SnMgSb₂ (I4̄2d) by PBEsol => elastic modulus C33 52.90 GPa, elastic modulus C44 21.74 GPa, Poisson's ratio (Hill) 0.324, longitudinal wave velocity of the polycrystalline aggregate 3.597 km s⁻¹, aggregate shear-wave velocity V_S 1.837 km s⁻¹, Debye temperature Θ_D from the average sound velocity 188.4 K
ZrCl4 (P2/c), holes by r²SCAN with spin–orbit coupling => thermopower at 300 K for a doping level of 1e+18 cm⁻³ 704 μV/K, thermopower at 300 K for a doping level of 1e+19 cm⁻³ 506 μV/K, thermopower at 300 K for a doping level of 1e+20 cm⁻³ 310 μV/K, thermopower at 300 K for a doping level of 1e+21 cm⁻³ 130 μV/K
NbTaO₅ (P2₁/c) by r²SCAN shifted to the HSE06 gap => RI (589 nm, ⊥ bc plane) 1.99, n (E ∥ c, λ = 589 nm) 2.00, n_b(589 nm) 2.03
Pu₂CaSe₄ (I4̄2d) by r2SCAN => magnetic moment 1.43 Bohr magnetons per atom
Al₄PdNiRu₄ (Amm2), -1.5% uniaxial strain along [001] by PBEsol => longest Al–neighbour distance in the first coordination sphere 2.565 Å, average transverse strain 0.607 %
Bi₂CaO₄ (Fdd2) by r2SCAN => average Bader charge of Ca 1.59 e, average Bader charge of Bi 1.81 e, average Bader charge of O -1.30 e
Ba2Sr2Zn (P4/mmm) by PET-OMat-S (machine-learned potential) => frequency of the lowest Γ-point optical mode (negative values denote imaginary frequencies) 22.50 1/cm
TlNi₄Yb (F4̄3m) by r2SCAN => local magnetic moment on Yb 0.11 μ_B, local magnetic moment on Ni 0.23 μ_B
hcp nickel, -1.5% uniaxial strain along [0001] by LDA => calculated band gap E_g 0.00 eV [measured: unstrained Ni (Fm-3m): band gap = 0 eV (a metal, no gap)]
PaCe₄S₁₀ (I4/m) by r2SCAN => magnetic moment 0.07 Bohr magnetons per atom
HfO2 (Pca21), H substituting for O (4-fold site), 12.5% H by HSE06 => unit-cell parameter a 5.245 Å, unit-cell parameter b 5.068 Å, cell length c 5.001 Å, atomic volume change ΔΩ/Ω_0 -0.662 %
MgAlON (Pca21) by r²SCAN+U, scaled to measurement => Mn²⁺ emission energy (r2SCAN+U) 2.35 eV
CuAl (Cm) by r2SCAN => resistivity × MFP, worst axis 16.3 ×10⁻¹⁶ Ω m²
AgCa₂Ge (P4/mmm) by r2SCAN => cell volume per atom 24.0 Å^3/atom
Pt₅CoNb₂ (Amm2) by r2SCAN => second-order elastic constant C44 111 GPa, second-order elastic constant C55 80.3 GPa, second-order elastic constant C66 87.5 GPa
GaNb₂Si (P6₃/mmc) by MS-PBEl => electronic density of states near the Fermi level (within about 0.2 eV) 0.624 states/eV per atom